Computed values

crystal; symmetry; theory; result
AuBiTe; C2/c, no. 15; r²SCAN; "unit cell volume (24 atoms) 709.4 Å³; volume per atom 29.56 Å³"
Y2OsC2; Pnma, no. 62; r²SCAN; "unit cell volume 324.0 Å³; number of formula units Z 4"